Simulation summary

[r²SCAN] ZnGa2TeS3 [P1]: elastic constant C24 = -7.8 GPa, elastic constant C25 = 0.1 GPa, elastic constant C26 = 3.9 GPa, elastic constant C34 = -7.2 GPa, elastic constant C35 = -6.6 GPa, elastic constant C36 = -0.4 GPa
[SCAN] Sc5GaN6 [Pmmm] (remark: doubtful: it includes the strain energy of another functional's geometry): formation enthalpy = -1.85 eV atom⁻¹
[r²SCAN] PaP2 [P4/nmm], (001) surface, ending in P over Pa: E_vac − EF = 4.72 eV
[r²SCAN] CaCo2AsP [I4mm]: absolute value of eQV_zz/h at the cobalt nucleus = 20.5 MHz, highest zero-field quadrupole resonance frequency of the Co nuclei = 4.33 MHz, Vzz(As) = 12.2 ×10²¹ V/m², As-site field-gradient asymmetry parameter = 0.00, absolute value of eQV_zz/h at the arsenic nucleus = 92.0 MHz, highest zero-field quadrupole resonance frequency of the As nuclei = 46.0 MHz